Simulation summary

| Formula | Space group | Theory | Result |
|---|---|---|---|
| HfZr2Cu | P4/mmm | r²SCAN+D3(BJ) | unit cell volume 78.53 Å³; number of atoms in the cell 4; volume per atom 19.63 Å³ |
| CaCd4O5 | P-6m2 | r²SCAN+rVV10 | unit cell volume 306.6 Å³; number of formula units Z 2 |
| hafnia (HfO2) | Pmn21 | GGA-PBEsol | unit cell volume (6 atoms) 66.25 Å³; volume per atom 11.04 Å³ |
| CuPt-ordered InGaP2 | - | GFN1-xTB (tight binding) | unit cell volume (hexagonal axes) 289.4 Å³; number of formula units Z 3 |
| PbSrF4 | R-3m | PW91 | unit cell volume (hexagonal axes, 18 atoms) 310.1 Å³ |
| WMoP2Cl2 | P-6m2 | PBE+D3(BJ) | unit cell volume 100.4 Å³; number of atoms in the cell 6 |
| CaLaFe2C2 | Imma | r²SCAN | unit cell volume 396.2 Å³; number of atoms in the cell 24 |
| Li3Cu2Al5S10 | I-42d | r²SCAN | unit cell volume (80 atoms) 1523 Å³; volume per atom 19.04 Å³ |
| RhAg2CuAl4 | P3m1 | SevenNet-0 (machine-learned potential) | unit cell volume 127.6 Å³; number of formula units Z 1 |
| BaGa3Sn | I4mm | r²SCAN | unit cell volume 249.4 Å³; number of formula units Z 2; volume per atom 24.94 Å³ |
| ThCr2Si2-type BaRu2As2 | I4/mmm | PET-MAD-S 1.6 (machine-learned potential) | unit cell volume 214.8 Å³; number of formula units Z 2 |
| Cu3AgCd2Ge2Te8 | C2 | PET-MAD-S 1.6+D3(BJ) (machine-learned potential) | unit cell volume 927.3 Å³; number of formula units Z 2 |